Calculated properties

r2SCAN+rVV10 gives AsNi2S2 (P6_3/mmc, hexagonal) a relaxation strain of the exfoliated layer of -0.3 %, a layer-to-layer distance in the crystal of 7.13 angstrom and a shortest interatomic distance between layers of 3.25 angstrom.

r2SCAN+rVV10 predicts that Ba5Bi4 (Cmce) has a mean Bader basin volume V_Bader of Ba of 31.8 Å^3 and a mean Bader basin volume V_Bader of Bi of 56.0 Å^3.